{"formula": "ordered Sn0.5Ge0.5Te", "sg": "Pm", "xc": "PBE", "unit cell volume [Å³]": 124.4, "number of atoms in the cell": 4}
{"formula": "BiYTeO6", "sg": "P212121", "xc": "HSE06", "unit cell volume (36 atoms) [Å³]": 510.5}
{"formula": "Cu3PTe4", "sg": "P-43m", "xc": "r2SCAN", "volume of the unit cell [Å³]": 205.7, "number of formula units Z": 1, "volume per atom [Å³]": 25.71}
{"formula": "Ge3SnSi2N8", "sg": "Pm", "xc": "r2SCAN", "unit cell volume (14 atoms) [Å³]": 172.8}
{"formula": "Zr4N4AtI3", "sg": "P-1", "xc": "r2SCAN+D3(BJ)", "unit cell volume (24 atoms) [Å³]": 589.5}
{"formula": "Nb3Ta3As5P", "sg": "Cm", "xc": "PBEsol", "unit cell volume (24 atoms) [Å³]": 404.3, "volume per atom [Å³]": 16.85}
{"formula": "Pb3SnMn2", "sg": "Fmm2", "xc": "PBEsol", "unit cell volume [Å³]": 512.1, "number of formula units Z": 4, "volume per atom [Å³]": 21.34}
{"formula": "monoclinic WO2", "xc": "r2SCANh", "cell volume [Å³]": 132.1, "number of formula units Z": 4, "volume per atom [Å³]": 11.01}
{"formula": "ZnLiBO3", "sg": "Cc", "xc": "HSE06", "volume of the conventional unit cell [Å³]": 238.6, "number of formula units Z": 4, "volume per atom [Å³]": 9.940}
{"formula": "GeSi2C2Sn", "sg": "P3m1", "xc": "rev-vdW-DF2", "unit-cell volume [Å³]": 93.17, "number of formula units Z": 1, "volume per atom [Å³]": 15.53}
{"formula": "Ca6NiSb2", "sg": "P-62m", "xc": "SevenNet-l3i5 (machine-learned potential)", "unit-cell volume [Å³]": 274.5, "number of atoms in the cell": 9}
{"formula": "Al5Ni3Hf2", "sg": "Fm-3m", "xc": "r2SCAN", "conventional cell volume (Z = 12) [Å³]": 1771, "volume per atom [Å³]": 14.76}